Computed values

tetragonal Pr-Ir-Zn compound PrIr₂Zn₉ (I4₁/amd) was studied in r²SCAN (remark: 4f moments left out), where its magnetic moment per formula unit equals 0.00 μB. rhombohedral In₂TeSe (R3m) was studied in r²SCAN, where its magnetic moment per formula unit equals 0.00 μB. Within r²SCAN, tetragonal Fe-Pt compound Fe₁₁Pt₅ (P4/mmm) is found to have a magnetic moment per formula unit of 35.23 μB. cubic Mn-Zn compound MnZn (Pm3̄m) was studied in HSE06 (remark: other calculations of this phase find no net moment), where its magnetic moment per formula unit equals 3.89 μB. Within PBEsol, tetragonal Mn-In-Al compound Mn₂InAl (P4/mmm) (remark: another spin order may be lower) is found to have a magnetic moment per formula unit of 4.80 μB. Within revPBE, CsCl-type titanium nickelide is found to have a magnetic moment per formula unit of 0.00 μB. Within HSE06, rhombohedral Nb-Ta-Co-Ir compound NbTaCo₃Ir (R3m) (remark: another spin order may be lower) is found to have a magnetic moment per formula unit of 6.47 μB. La2In3Bi3 (Pmmm) was studied in r2SCAN+rVV10, where its magnetic moment per formula unit equals 0.00 μB.